Calculated properties

Crystal & Space group & Functional & Unit cell volume (hexagonal axes) [Å³] & Number of atoms in the cell & Volume per atom [Å³] \\
\hline
Sn7S2SeTe4 & R3m & DFT (LDA) & 1157 & 42 & 27.55 \\